Simulation summary

r2SCAN+rVV10 gives the triclinic C$_{6}$H$_{3}$B$_{3}$F$_{9}$K$_{3}$ (010) surface (space group #2) (terminated by F over KHF) a tensile surface stress averaged over directions of 0.3 N/m. r²SCAN predicts that the orthorhombic RuIr$_{3}$O$_{8}$ (101) surface (space group #71) (terminated by a half-occupied layer of Ru over O) has a tensile surface stress averaged over directions of 0.0 N/m. r2SCAN+rVV10 predicts that the rhombohedral GeAs$_{2}$Se$_{4}$ (10$\bar{1}$7) surface (space group #166) (terminated by a half-occupied layer of GeAs$_{2}$Se$_{2}$ over Se) has a tensile surface stress averaged over directions of -0.1 N/m. r²SCAN gives the (10-11) surface of Pd3Tl2S2 (space group R-3m) (ending in half a plane of PdTl over S) a tensile surface stress averaged over directions of 0.7 N/m.